[r2SCAN+rVV10] HoTl (100) [Pm-3m]/TiN (100) [Fm-3m]: work of separation per unit area = 2.14 J m-2, shortest interatomic distance across the interface = 2.33 Å, contact potential difference Φ(film) − Φ(substrate) = 0.65 eV
[r2SCAN] SrMg2Ir4Si4 in I-42m, -1% uniaxial strain along [100]: lattice parameter c = 8.088 Å, crystal density = 8.618 g/cm3, ⟨d_NN⟩ = 2.460 Å, d_min(Si–first shell) = 2.282 Å, distance from Si to its farthest first-shell neighbor = 2.444 Å, average transverse strain = 0.259 %
[r2SCAN with HSE06 band edges] Mg3TeO6 in R-3, #148, N at the O position, Wyckoff position 18f (0.03, 0.19, 0.88): donor level (+1/0) above E_v = 1.42 eV, donor level (+1/0) below E_c = 3.68 eV, acceptor level (0/−1) above E_v = 2.75 eV, acceptor level (0/−1) below E_c = 2.35 eV
[HSE06] BeCdHgZnS4 in Pm, #6: bulk modulus B = 70 GPa
[r2SCAN+U] CaLaMnRuO6 in Pc, #7: E above hull = 4 meV atom⁻¹, crystal density = 5.86 g/cm3
[MACE-MPA-0 (machine-learned potential)] RuCo2Ir2ZnGa2 in P4mm (remark: without LO-TO splitting): highest-frequency Γ mode without LO–TO splitting = 228 cm^-1
[r2SCAN] brannerite PuTi2O6: CBM effective mass = 7.20 m_0
[HSE06+SOC] BaCaGeO4 in P21/m, holes: (PF/τ)_max (300 K) = 14 ×10¹⁰ W/(m K² s), (PF/τ)_max (600 K) = 18 ×10¹⁰ W/(m K² s), (PF/τ)_max (900 K) = 19 ×10¹⁰ W/(m K² s)
[r2SCAN+rVV10] manganese indium aluminum telluride MnInAlTe4 in I-4, #82: rms vibrational amplitude of manganese in the c direction at 298 K = 0.135 Å, root-mean-square displacement of manganese perpendicular to the c axis at 298 K = 0.131 Å, rms vibrational amplitude of indium in the c direction at 298 K = 0.127 Å, root-mean-square displacement of indium perpendicular to the c axis at 298 K = 0.125 Å, rms vibrational amplitude of aluminum in the c direction at 298 K = 0.116 Å, root-mean-square displacement of aluminum perpendicular to the c axis at 298 K = 0.130 Å
[r2SCAN] BiIn2TaO8 in Cmmm, at 600 K: cutoff frequency for 50% of the phonon heat transport in 100 nm grains = 89 cm^-1, cutoff frequency for 90% of the phonon heat transport in 100 nm grains = 236 cm^-1
[r2SCAN] FePd in P4/nmm: local magnetic moment on Fe = 3.19 μ_B, local magnetic moment on Pd = 0.31 μ_B [experimental value: FePd (CuAuI type, P4/mmm): ordered moment 2.85 μB (for Fe), ordered moment 0.35 μB (for Pd)]
[r2SCAN] intermetallic SrLa3Al8 in R3m, #160: magnetization M = 0.00 μB per atom
[r2SCAN+U] barium uranium oxide Ba2U2O7 in Imma, #74: average partial charge on barium by Bader partitioning = 1.61 e, average partial charge on uranium by Bader partitioning = 2.83 e, average partial charge on oxygen by Bader partitioning = -1.27 e
[r2SCAN+rVV10] intermetallic BaTl8 in I4/mmm, #139: crystal density = 10.44 g/cm3, E_hull (compound itself excluded from the hull) = 71 meV atom⁻¹, crystal binding energy relative to isolated atoms = 2.45 eV atom⁻¹, D(E_F) = 0.54 per eV per atom
[r2SCAN+SOC] ordered Ba0.5Sr0.5GaSi in P4mm, #99: electronic density of states near the Fermi level (within about 0.2 eV) = 0.344 states/eV per atom
[HSE06+SOC] barium zinc bismuth phosphide Ba2ZnBiP in P2_1/m, #11, conduction electrons: Seebeck coefficient α for a doping density of 1e+18/cm³ at room temperature = -570 μV/K, Seebeck coefficient α for a doping density of 1e+19/cm³ at room temperature = -374 μV/K, Seebeck coefficient α for a doping density of 1e+20/cm³ at room temperature = -189 μV/K, Seebeck coefficient α for a doping density of 1e+21/cm³ at room temperature = -50 μV/K